DFT results

Task: estimate the r2SCAN+rVV10 result for a-Ag5Ge17Se50S28 (remark: a learned potential made the glass).
Answer: volumetric mass density 3.91 g/cm3

Q: What does r2SCAN+rVV10 give for Ag1 Br6 O2 Os2 (Cm)?
A: The avg. Bader charge (Ag) is 0.53 e, the avg. Bader charge (Os) is 1.58 e, the avg. Bader charge (O) is -0.90 e and the avg. Bader charge (Br) is -0.31 e.

Task: estimate the r2SCAN+rVV10 with HSE06 band edges result for N incorporated on the Se sublattice in Mo1 Se6 W2 (P-6m2) (Wyckoff site 2h, x = 1/3, y = 2/3, z = 0.41, optimal growth conditions for forming this defect) (remark: further charges may be stable).
Answer: formation energy for E_F in the middle of the band gap 1.40 eV

Q: What does DFT-r2SCAN give for Ho3 Pr1 S6 (P2_1/m)?
A: The Pr a-axis RMS displacement at 298 K is 0.082 Å, the root mean square displacement (RMSD) of Pr along the crystallographic b axis at 298 K is 0.075 Å, the square root of the c-axis mean-square displacement (MSD) of Pr at 298 K is 0.084 Å, the Ho a-axis RMS displacement at 298 K is 0.088 Å, the root mean square displacement (RMSD) of Ho along the crystallographic b axis at 298 K is 0.082 Å and the square root of the c-axis mean-square displacement (MSD) of Ho at 298 K is 0.084 Å.

Task: estimate the DFT-r2SCAN result for Ca1 Mg1 Si1 (Pnma) (at 600 kelvin).
Answer: phononic part of the thermal conductivity 2.8 W m-1 K-1, lattice contribution to thermal conductivity in the isotopically pure limit 2.9 W m-1 K-1, lattice thermal conductivity at a grain size of 100 nm 2.4 W m-1 K-1, phononic thermal diffusivity 1.6 mm²/s, isochoric heat capacity per unit volume 1.78 MJ/(m³ K) and heat-capacity-weighted anharmonic phonon linewidth as a percentage of frequency 2.4

Q: What does r2SCAN+U give for Ba2 Mo1 Nd1 O6 (P-1)?
A: The avg. Bader charge (Ba) is 1.58 e, the avg. Bader charge (Nd) is 2.15 e, the avg. Bader charge (Mo) is 2.67 e and the avg. Bader charge (O) is -1.33 e.

Q: What does DFT-r2SCAN give for O7 P2 Rb1 Y1 (P2_1/c)?
A: The V_zz at the Rb nucleus is -3.42 ×10²¹ V/m², the asymmetry parameter of the electric field gradient at Rb is 0.20, the absolute value of the nuclear quadrupole coupling constant of rubidium is 11.0 MHz, the highest Rb NQR frequency is 5.55 MHz, the V_zz at the Y nucleus is 3.99 ×10²¹ V/m² and the asymmetry parameter of the electric field gradient at Y is 0.79.

Q: What does r2SCAN with spin–orbit coupling give for Cu2Nb8O21 (C2/m) (remark: The undoped crystal's own electrons and holes change the coefficient by 10 μV/K or more up to 10¹⁸ per cm³ at 600 K and up to 10¹⁹ at 900 K, and the second set's often at heavier doping and lower temperature too. Those values, of which some even have their sign reversed, hang on the gap, and on giving electrons and holes the same relaxation time. r2SCAN usually makes a gap too narrow. HSE06 gives these bands a gap of 2.09 eV; The holes are so heavy that they may hop rather than move in bands, which the calculation assumes)?
A: The ratio of electrical conductivity to relaxation time along the highest-conductivity axis at 600 K without doping is 0.00096 ×10¹⁸ per Ω m s, the ratio of electrical conductivity to relaxation time along the highest-conductivity axis at 900 K without doping is 0.029 ×10¹⁸ per Ω m s, the σ_2/τ (undoped, 600 K) is 0.00057 ×10¹⁸ per Ω m s, the σ_2/τ (undoped, 900 K) is 0.019 ×10¹⁸ per Ω m s, the relaxation-time-normalized conductivity at 600 K (undoped, third-highest principal value) is 0.00056 ×10¹⁸ per Ω m s and the relaxation-time-normalized conductivity at 900 K (undoped, third-highest principal value) is 0.018 ×10¹⁸ per Ω m s.

Q: What does DFT-PBEsol give for La1 Pd1 Si1 Sn2 (I4mm)?
A: The softest optical mode frequency at q = 0 (negative if unstable) is 77.11 cm^-1.

Task: estimate the DFT-PBEsol result for InB3NP3 (Pm).
Answer: mean atomic volume 13.1 A^3/atom

Q: What does r2SCAN with HSE06 band edges give for the Dy/InAlP2 (110) interface (remark: this method failed a lab check: a barrier's change between two contacts on one III–V crystal; this method failed a lab check: a barrier's change between two nitrides or other such compounds on Si or Ge; 4f levels left out)?
A: The n-type SBH is 0.650 eV and the p-type SBH is 1.58 eV.

Task: estimate the rVV10 result for C2H10N2OSe3W (P2_1/c).
Answer: softest optical mode frequency at q = 0 (negative if unstable) 30.62 cm^-1

Task: estimate the r2SCAN+rVV10 result for Cl6 Cu2 K2 Pd1 (C2/m).
Answer: E above hull 33 meV/atom, atomization energy per atom 3.30 eV atom⁻¹ and crystal density 3.36 g/cm3

Q: What does r2SCAN+rVV10 give for Ac1 In1 Te2 (R-3m)?
A: The ΔE_f is -1.22 eV atom⁻¹.

Q: What does HSE06 with spin–orbit coupling give for Ba3 In2 O5 Te1 (P4/mmm)?
A: The number density of carriers of each sign without doping at 300 K is 3.1e+15 per cm³, the number density of carriers of each sign without doping at 600 K is 4.6e+17 per cm³ and the number density of carriers of each sign without doping at 900 K is 3.3e+18 per cm³.

Q: What does DFT-r2SCAN give for Al1 Sn8 Sr4 (Pmm2)?
A: The density of states at the Fermi level with spin-orbit coupling is 0.47 per eV per atom.

Task: estimate the DFT-HSE06 result for Mg6 N1 P1 Sb2 (Fm-3m).
Answer: calculated smallest direct gap 1.22 eV, bandgap calculated with spin–orbit coupling (SOC) 1.07 eV and calculated direct band gap with SOC 1.07 eV

Q: What does DFT-r2SCAN give for Ga2 Mn1 Y6 (P-62m)?
A: The volume dependence of the magnetic moment, ∂ln m/∂ln V is 0.34 and the hydrostatic bulk modulus is 53.9 GPa.

Task: estimate the r2SCAN+DMFT at 600 K result for Cr1 Nb15 O13 (P4/mmm) (double counting: following, bands: r2scan, kelvin: 600).
Answer: proportion of states on the magnetic ions at the poorer edge of the DMFT band gap, defined as 0 if the gap is absent or set by a broad band 0.00 %

Task: estimate the DFT-r2SCAN result for NiAuSb (F-43m).
Answer: elastic stiffness C11 152 GPa, elastic stiffness C12 107 GPa and elastic stiffness C44 18.5 GPa

Q: What does DFT-r2SCAN give for Bi2 F11 Y1 (Ibam)?
A: The F 2p orbital occupancy per atom is 5.6 and the occupied F 2p band centre relative to E_F is -3.26 eV.

Q: What does r2SCAN+rVV10 give for Ag5 La4 Sb7 (I-42m)?
A: The absorption cross section per unit volume of a small sphere in water from 400 to 700 nm is 12 μm²/μm³ and the absorption cross section per unit volume of a small sphere in water from 700 to 1350 nm is 5.9 μm²/μm³.

Q: What does r2SCAN shifted to the HSE06 gap give for AgAsF6 (R-3)?
A: The n_⊥c (λ = 589 nm) is 1.49 and the refractive index at 589 nm for light polarized along c is 1.50.

Q: What does DFT-r2SCAN give for the Mg1 S2 Zn1(100) surface (P-4m2) (top layer ZnS, then MgS, from the bulk band edges)?
A: The surface electron affinity χ is 3.65 eV.